Simulation summary

When tetragonal BaPtSi3 (No. 107) is calculated with DFT (r2SCAN), the unit cell volume (10 atoms) is 197.3 Å³.

We ran BEEF-vdW on hexagonal Sr2PdGa3 (No. 187) and found that its unit cell volume is 157.0 Å³ and its number of atoms in the cell is 6.